Computed values

crystal, symmetry, functional, result
Al₄GaSb₅, "Imm2, No. 44", r2SCAN+rVV10, unit cell volume 581.0 Å³; number of atoms in the cell 20; volume per atom 29.05 Å³
Bi₂Ca, "Cmcm, No. 63", B3LYP, conventional cell volume (Z = 4) 397.3 Å³; volume per atom 33.11 Å³
AsNbO₄, "P2₁/c, No. 14", r2SCAN+rVV10, volume of the conventional unit cell (24 atoms) 319.4 Å³; volume per atom 13.31 Å³
Li₄PbS₄Se₂Sn, "Cm, No. 8", DFT (PBEsol), cell volume V (24 atoms) 559.8 Å³